First-principles data

Compound	Symmetry	System	Functional	Result
HgPtNbLi	F4̄3m, no. 216	-	GGA-PBEsol	directionally averaged hole effective mass (harmonic mean) 0.278 m_e; polycrystalline shear modulus in the Voigt-Reuss-Hill approximation 55.49 GPa; Young's modulus (Voigt–Reuss–Hill average) 149.5 GPa; elastic tensor component C11 195.9 GPa; elastic tensor component C12 146.4 GPa
C₃H₆N₁₀O₃	P1, no. 1	at a pressure of 6 GPa	PBEsol+D3(BJ)	directionally averaged hole effective mass (harmonic mean) 1.752 m_e
SnAgScS₃	Cmcm, no. 63	-	GAM	directionally averaged hole effective mass (harmonic mean) 0.719 m_e
InS	P63/mmc	at 8 GPa	rev-vdW-DF2	directionally averaged hole effective mass (harmonic mean) 0.383 m_e
AlInZn₃S₆	R3, no. 146	-	PBEsol+D3(BJ)	directionally averaged hole effective mass (harmonic mean) 0.651 m_e
Ga₂Sc₂YN₅	R3̄m, no. 166	-	GGA-PBEsol	directionally averaged hole effective mass (harmonic mean) 0.635 m_e; polycrystalline shear modulus in the Voigt-Reuss-Hill approximation 88.24 GPa; Young's modulus (Voigt–Reuss–Hill average) 231.3 GPa; elastic tensor component C11 375.6 GPa; elastic tensor component C12 139.2 GPa
HfS₂	P4₂/nmc, no. 137	-	r2SCAN+rVV10	directionally averaged hole effective mass (harmonic mean) 0.422 m_e
Rb2HgTe	Fm-3m	-	r²SCAN	directionally averaged hole effective mass (harmonic mean) 0.749 m_e